According to DFT-r2SCAN, ZnAlON (Pmc21, no. 26) (remark: signs depend on the cell's orientation) has a Pockels coefficient r13 of 2.61 pm/V, a Pockels coefficient r51 of 1.83 pm/V, a Pockels coefficient r23 of 0.50 pm/V, a Pockels coefficient r33 of 0.16 pm/V and a Pockels coefficient r42 of 0.07 pm/V.
At the r2SCAN and r2SCAN+rVV10 level, chalcopyrite lithium indium ditelluride (remark: signs depend on the cell's orientation) shows a Pockels coefficient r63 of -6.01 pm/V and a Pockels coefficient r41 of -4.76 pm/V.
According to DFT-r2SCAN, SrAlSi5O2N7 (P1, no. 1) (remark: signs depend on the cell's orientation) has a Pockels coefficient r22 of 3.90 pm/V, a Pockels coefficient r11 of 2.64 pm/V, a Pockels coefficient r12 of -2.02 pm/V, a Pockels coefficient r23 of 1.79 pm/V, a Pockels coefficient r62 of 1.22 pm/V and a Pockels coefficient r33 of -0.87 pm/V.
According to r2SCAN and r2SCAN+rVV10, tetragonal silver mercuric iodide (remark: signs depend on the cell's orientation) has a Pockels coefficient r41 of -13.2 pm/V, a Pockels coefficient r63 of -10.2 pm/V, a Pockels coefficient r51 of 1.58 pm/V and a Pockels coefficient r13 of 1.28 pm/V.
At the r2SCAN and r2SCAN+rVV10 level, TeS2 (C2) (remark: signs depend on the cell's orientation) shows a Pockels coefficient r52 of 1.64 pm/V and a Pockels coefficient r41 of 0.96 pm/V.
According to r2SCAN and r2SCAN+rVV10, Tl4GeS4 (Cc, no. 9) (remark: signs depend on the cell's orientation) has a Pockels coefficient r53 of 0.73 pm/V, a Pockels coefficient r62 of 0.59 pm/V, a Pockels coefficient r23 of 0.44 pm/V and a Pockels coefficient r21 of 0.41 pm/V.
At the r2SCAN and r2SCAN+rVV10 level, AgInGeTe4 (I-4, no. 82) (remark: signs depend on the cell's orientation) shows a Pockels coefficient r41 of -8.41 pm/V, a Pockels coefficient r63 of -7.78 pm/V, a Pockels coefficient r51 of 5.52 pm/V and a Pockels coefficient r13 of 4.36 pm/V.
At the DFT-r2SCAN level, SnGeSiO6 (P312, no. 149) (remark: signs depend on the cell's orientation) shows a Pockels coefficient r22 of -0.08 pm/V and a Pockels coefficient r41 of -0.05 pm/V.
According to DFT-r2SCAN, chalcopyrite ZnGeP2 (I-42d) (remark: signs depend on the cell's orientation) has a Pockels coefficient r63 of -2.61 pm/V and a Pockels coefficient r41 of -2.59 pm/V.
At the DFT-r2SCAN level, CdGeN2 (Pna21) (remark: signs depend on the cell's orientation) shows a Pockels coefficient r13 of -0.50 pm/V, a Pockels coefficient r42 of 0.23 pm/V, a Pockels coefficient r51 of -0.18 pm/V, a Pockels coefficient r33 of -0.10 pm/V and a Pockels coefficient r23 of -0.01 pm/V.
At the r2SCAN and r2SCAN+rVV10 level, CdAs2 (I4122) (remark: signs depend on the cell's orientation) shows a Pockels coefficient r41 of -0.41 pm/V.
According to DFT-r2SCAN, wurtzite-stannite Ag2ZnGeS4 (remark: signs depend on the cell's orientation) has a Pockels coefficient r33 of -3.83 pm/V, a Pockels coefficient r23 of 2.09 pm/V, a Pockels coefficient r42 of 1.51 pm/V, a Pockels coefficient r51 of 1.19 pm/V and a Pockels coefficient r13 of 0.60 pm/V.
At the DFT-r2SCAN level, BaAg2SiSeS3 (P1) (remark: signs depend on the cell's orientation) shows a Pockels coefficient r12 of 0.50 pm/V, a Pockels coefficient r41 of -0.39 pm/V, a Pockels coefficient r33 of -0.39 pm/V, a Pockels coefficient r42 of 0.36 pm/V, a Pockels coefficient r63 of 0.23 pm/V and a Pockels coefficient r61 of 0.06 pm/V.
According to r2SCAN and r2SCAN+rVV10, K3SbS4 (potassium tetrathioantimonate) (I-43m, no. 217) (remark: signs depend on the cell's orientation) has a Pockels coefficient r41 of -2.60 pm/V.
At the r2SCAN and r2SCAN+rVV10 level, CsC4O3SF9 (P21, no. 4) (remark: signs depend on the cell's orientation) shows a Pockels coefficient r52 of -0.03 pm/V and a Pockels coefficient r22 of 0.03 pm/V.
According to DFT-r2SCAN, GeO2 (germanium(IV) oxide) (C2, no. 5) (remark: signs depend on the cell's orientation) has a Pockels coefficient r43 of -1.43 pm/V, a Pockels coefficient r32 of -1.32 pm/V, a Pockels coefficient r22 of 1.01 pm/V, a Pockels coefficient r61 of 0.72 pm/V, a Pockels coefficient r41 of 0.43 pm/V and a Pockels coefficient r12 of 0.41 pm/V.